Q: What does r²SCAN give for B1 yttrium arsenide?
A: The magnetic moment is 0.00 μB per formula unit.

Q: What does r²SCAN+U give for LiNiAsO4 [Imma]?
A: The magnetic moment is 0.00 μB per formula unit.

Q: What does r²SCAN+U+rVV10 give for K2Mn5Cl12 [C2/m] (remark: the magnetic order is undecided)?
A: The magnetic moment is 0.00 μB per formula unit.

Q: What does r²SCAN+U+rVV10 give for MgMo3F20 [P-1]?
A: The magnetic moment is 0.00 μB per formula unit.